Task: estimate the DFT (r2SCAN) result for ThPt [Cmcm].
Answer: elastic constant (C11) 179 GPa, elastic constant (C12) 92.9 GPa, elastic constant (C13) 125 GPa, elastic constant (C22) 165 GPa, elastic constant (C23) 108 GPa and elastic constant (C33) 181 GPa

Q: What does r2SCAN+U+rVV10 give for Ni₂(TeO₃)Cl₂ [P2₁/m]?
A: The energy above hull is 18 meV/atom, the density is 4.69 g/cm³ and the formation energy with spin-orbit coupling is -1.125 eV/atom.

Q: What does DFT (r2SCAN) give for TaRu₃(111) surface [Pm3̄m]?
A: The surface energy is 2.50 J/m².

Task: estimate the DFT (r2SCAN) result for CuPt-ordered Ga₂PAs [R3m] (at a pressure of 1 GPa).
Answer: lattice constant a 3.913 Å, lattice constant c 19.18 Å, density 4.806 g/cm³, mean distance to the nearest neighbour 2.374 Å, shortest distance from As to its first shell of neighbours 2.414 Å and longest distance from As to its first shell of neighbours 2.441 Å

Task: estimate the DD-r2SCANH with spin-orbit coupling result for InAl₂P₃ [Cc].
Answer: computed band gap 2.51 eV

Task: estimate the DFT (r2SCAN) result for Sr₂Au₅Ga₂ [P4/mmm].
Answer: wavelength (dip in reflectance) 520 nm and reflectance (dip in reflectance) 52 %

Task: estimate the DFT (r2SCAN) result for α-lithium amide (remark: signs depend on the cell's orientation).
Answer: Pockels coefficient (r63) 0.80 pm/V, Pockels coefficient (r41) 0.36 pm/V, Pockels coefficient (r51) -0.25 pm/V and Pockels coefficient (r13) 0.23 pm/V

Q: What does DFT (r2SCAN) give for Ba₂Pd₃As [Pmm2]?
A: The interband ε2 (3 eV) is 9.0 and the interband ε2 (5 eV) is 4.4.

Task: estimate the r2SCAN+D3(BJ) result for Sb5Se4 [I4/m].
Answer: formation energy 0.04 eV per atom

Task: estimate the r2SCAN+rVV10 result for Sn₃SSe₂Te₃ [P3m1].
Answer: density of states within about 0.2 eV of the Fermi level 0.199 states/eV per atom

Q: What does DFT (r2SCAN) give for MgZnGa [P6̄m2]?
A: The quadrupole coupling size (Zn) is 20.0 MHz, the highest NQR line (Zn) is 5.99 MHz, the field gradient Vzz (Ga) is 10.1 ×10²¹ V/m², the field gradient's asymmetry (Ga) is 0.00, the quadrupole coupling size (Ga) is 41.8 MHz and the highest NQR line (Ga) is 20.9 MHz.

Task: estimate the DFT (r2SCAN) result for ZrCoC [P-62m].
Answer: formation energy -0.33 eV per atom

Task: estimate the r2SCAN with HSE06 band edges result for an Al vacancy in CaAl₄S₇ [Pmn2₁] (Wyckoff position 4b at (0.25, 0.84, 0.73)).
Answer: zero phonon line (electron capture at charge +1) 2.32 eV and relaxation energy (electron capture at charge +1) 1.81 eV

Task: estimate the r2SCAN+rVV10 result for Fd-3m YPt2(111) on Pmmn Ag3Sn(100).
Answer: work of separation 2.31 J/m², shortest distance across 2.70 Å and contact potential 0.42 eV

Task: estimate the GW (G0W0 from r2SCAN) result for ZrSe₂I₂ [C2/m] (biaxially strained by +2% in the (001) plane).
Answer: computed band gap 2.33 eV

Q: What does r2SCAN+U+rVV10 give for UTiI₆ [C2/m]?
A: The electron mass (at 10° from the normal to the ab plane) is 0.88 m_e and the electron mass (at 10° from a) is 6.2 m_e.

Task: estimate the isotropic Eliashberg theory in PBEsol result for V₆RhCu [Pm3̄].
Answer: superconducting temperature by isotropic Eliashberg theory 1.5 K

Task: estimate the DFT (r2SCAN) result for TiRhCuAl [F-43m] (remark: without LO-TO splitting).
Answer: highest zone-center phonon 301 cm⁻¹

Q: What does DFT (r2SCAN) give for MgVRu₂ [P4/mmm]?
A: The shear modulus is 88.4 GPa, the Young's modulus is 228 GPa, the Poisson ratio is 0.29, the density is 8.18 g/cm³, the hydrostatic bulk modulus is 176 GPa and the universal anisotropy index is 0.20.

Task: estimate the r2SCAN+rVV10 and r2SCAN result for ZnGa₂Te₂Se₂ [P1].
Answer: largest longitudinal e 0.11 C/m², largest longitudinal d 2.0 pC/N, largest shear d 3.2 pC/N, size of hydrostatic d 0.5 pC/N, largest longitudinal g 21.2 mV m/N and largest thickness coupling k2 0.2 %

Q: What does DFT (PBEsol) give for Ag₂In₂Zr₂Te₃Se₃ [Pm]?
A: The bulk modulus is 34 GPa.

Q: What does DFT (r2SCAN) give for LuTiZr₆ [P6̄m2]?
A: The density is 6.891 g/cm³, the mean distance to the nearest neighbour is 3.155 Å, the lattice constant a is 6.482 Å, the lattice constant c is 5.101 Å and the mean distance from the Lu site to its 12 nearest neighbours is 3.209 Å.

Task: estimate the DFT (r2SCAN) result for YMg₂Co(100) surface [P1̄] (Mg-terminated, with Y beneath).
Answer: surface energy 1.06 J/m²

Task: estimate the rVV10 result for a sheet of HfTiSnS₆ [Cm] (number of layers: 3).
Answer: hole mass (harmonic mean over directions) 0.538 m_e

Task: estimate the Boltzmann equation in r2SCAN result for LuSnSbO₆ [P312].
Answer: share of the lattice thermal conductivity that is tunnelling between modes at 300 K by the Boltzmann equation in r2SCAN 1.16 %, ratio of the best direction's lattice thermal conductivity to the worst's at 300 K by the Boltzmann equation in r2SCAN 1.19, lattice thermal conductivity in its worst direction at 300 K by the Boltzmann equation in r2SCAN 12.85 W/(m K), mean width of the phonons, as a share of their frequency, at 300 K by the Boltzmann equation in r2SCAN 0.85 % and mean lattice thermal conductivity in r2SCAN at 300 K 14.51 W/(m K)

Q: What does HSE12s give for V₄Mo(0001) surface [R3̄m] (thickness t = 17.4 Å) (remark: doubtful: it includes the strain energy of another functional's geometry)?
A: The surface energy is 3.22 J/m².

Q: What does DFT (r2SCAN) give for CoIrGe₂ [P2₁]?
A: The shortest distance from Co to its first shell of neighbours is 2.309 Å and the longest distance from Co to its first shell of neighbours is 2.971 Å.

Q: What does DFT (r2SCAN) give for Gd3NbO7 [Cmcm]?
A: The magnetic moment is 0.00 μB per atom.

Q: What does DFT (r2SCAN) give for IrO₂/GaAs(100)?
A: The interface energy is -1.28 J/m².

Task: estimate the DFT (r2SCAN) result for Na₃AgGe [Cmcm].
Answer: plasma frequency 1.23 eV, rms Fermi velocity 3.26 ×10⁵ m/s, resistivity times mean free path 113 ×10⁻¹⁶ Ω m², lowest plasma frequency 0.57 eV, highest plasma frequency 1.54 eV and resistivity times mean free path along best axis 73.1 ×10⁻¹⁶ Ω m²

Q: What does r2SCAN+rVV10 give for USn₂Se₄ [Pbam]?
A: The magnetisation is 0.11 T.

Q: What does vdW-DF-cx give for In₄AsPSb₂ [Cm]?
A: The volume is 31.4 Å³ per atom.